DFT results

Task: estimate the r2SCAN result for Mo3MnB3 (space group Cmcm).
Answer: mean atomic volume 10.5 A^3/atom

Task: estimate the r2SCAN result for tetragonal yttrium rhodium phosphide YRhP (space group I4<sub>1</sub>md).
Answer: interband part of Im ε(ω) at a photon energy of 0.5 eV 46, interband part of Im ε(ω) at a photon energy of 0.75 eV 23, interband part of Im ε(ω) at a photon energy of 1 eV 26, interband part of Im ε(ω) at a photon energy of 1.25 eV 21, interband part of Im ε(ω) at a photon energy of 1.5 eV 27 and interband part of Im ε(ω) at a photon energy of 2 eV 16

Task: estimate the r2SCAN result for hexagonal Pt-Hf-Ga compound Pt<sub>2</sub>HfGa (space group P6<sub>3</sub>/mmc).
Answer: absorption cross section per unit volume of a small sphere in water from 400 to 700 nm 11 μm²/μm³ and absorption cross section per unit volume of a small sphere in water from 700 to 1350 nm 6.4 μm²/μm³

Task: estimate the r2SCAN result for triclinic CdAl<sub>2</sub>SeS<sub>3</sub> (space group P1).
Answer: phonon contribution to the Helmholtz free energy (T = 50 K) 44 meV/atom, phonon contribution to the Helmholtz free energy (T = 100 K) 40 meV/atom, phonon contribution to the Helmholtz free energy (T = 200 K) 25 meV/atom, phonon contribution to the Helmholtz free energy (T = 600 K) -118 meV/atom and phonon contribution to the Helmholtz free energy (T = 1000 K) -332 meV/atom

Q: What does r2SCAN give for monoclinic Ba<sub>2</sub>ZnSbP (space group P2<sub>1</sub>/m)?
A: The average total dielectric constant (electronic + ionic) is 17.8, the average polar phonon energy is 20 meV and the average phonon energy is 15 meV.

Task: estimate the PBEsol result for rhombohedral Pd-In-Sn compound Pd<sub>4</sub>In<sub>3</sub>Sn (space group R3).
Answer: mean atomic volume 17.6 A^3/atom

Task: estimate the r2SCAN result for hexagonal titanium thallium carbide Ti<sub>2</sub>TlC (space group P6<sub>3</sub>/mmc).
Answer: width of the hyperbolic energy window 0.00 eV, chroma in the L*a*b* color space 7, CIELAB L* 77.5, a* (CIE 1976 L*a*b*) -1, CIELAB b* 7 and smallest principal value of ħω_p 1.79 eV

Task: estimate the r2SCAN+rVV10 result for tetragonal Ba-In-Bi compound BaIn<sub>3</sub>Bi (space group I4mm).
Answer: unscreened Drude plasma energy 3.88 eV, minimum Drude plasma frequency over polarization directions 3.44 eV, first (lowest) plasmon energy 10.24 eV, quasi-static Q<sub>LSPR</sub> (−ε<sub>1</sub>/ε<sub>2</sub>) at 633 nm 0.18, solar absorptivity of the opaque material 38 % and fraction of daylight transmitted by a 10-nm-thick film 20 %